* hexagonal ScP (P6₃/mmc): r²SCAN real part of the dielectric function at 633 nm 9.6, imaginary part of the relative permittivity at 633 nm 14